| compound | symmetry | theory | unit cell volume (hexagonal axes, 30 atoms) [Å³] | volume per atom [Å³] |
|---|---|---|---|---|
| rhombohedral BiSn2Te2 | R-3m | DFT-r2SCAN | 988.5 | 32.95 |